[DFT (r2SCAN)] BaY2MgO5 [Immm]: total spin moment = 0.00 μB/formula unit
[DFT (r2SCAN)] Sc8CuTe3 [Pm]: net magnetic moment = 0.00 μB per formula unit
[B3LYP] C15 TmPt2 (remark: 4f moments left out): total magnetic moment = 0.26 μB/formula unit
[TPSS] VHf2NbO8 [I-4] (remark: another spin order may be lower): magnetic moment per formula unit = 2.00 μB
[r²SCAN+rVV10] BeGeF4 [P2_1/m]: net magnetic moment = 0.00 μB per formula unit
[DFT-PBEsol] MnV2O4 [Fd-3m] (remark: not the ground state): total magnetic moment = 8.50 μB per formula unit
[r²SCAN+rVV10] L21 MnCo2Sn: net magnetisation per formula unit = 5.19 Bohr magnetons
[r²SCANh] NaSr2LaTi4O12 [P-42m]: net magnetic moment = 0.00 μB per formula unit
[r²SCAN+U] Rb3CoO3Br [P-1]: total spin moment = 0.00 μB/formula unit
[r²SCAN+U] K5CuO4 [P2_1/c]: magnetic moment = 0.00 μB per formula unit
[r²SCAN+rVV10] Li4Sr3V2N6 [C2/m]: total magnetic moment = 0.00 μB/formula unit
[r²SCAN+rVV10] β-SnSe: total spin moment = 0.00 μB/formula unit
[DFT-PBE] BaMnFe2O6 [C2/m]: total magnetic moment = 3.0 μB/formula unit
[DFT (r2SCAN)] Rb4Pt3S5 [Fmmm]: total spin moment = 0.00 μB per formula unit
[DFT (LDA)] Fe2Co4InGa [P4/mmm] (remark: another spin order may be lower): net magnetic moment = 10.0 μB per formula unit
[DFT-PBE] Sr2Pt2Zn [Immm]: total magnetic moment per formula unit = 0.00 μB
[hybrid DFT (HSE06)] Mg3WO6 [P21/c]: total magnetic moment = 0.00 μB per formula unit
[DFT (r2SCAN)] Cs2NiP2 [Cmcm]: net moment per formula unit = 0.00 μB
[hybrid DFT (HSE06)] ScNbO4 [P2_1/c]: M_tot = 0.00 μB per formula unit
[DFT (r2SCAN)] LaSc3Te6 [P2_1/m]: total magnetic moment = 0.00 μB per formula unit
[DFT (r2SCAN)] Ni4AlGeSi2 [P1]: net magnetic moment = 0.00 μB per formula unit
[DFT (r2SCAN)] Li12Mg5Zn4S15 [Imm2]: total spin moment = 0.00 μB per formula unit
[DFT (r2SCAN)] Pd12Pt3Al [P4/mmm]: total magnetic moment per formula unit = 2.55 μB
[DFT (LDA)] Ag2S [P21/c]: magnetic moment per formula unit = 0.00 μB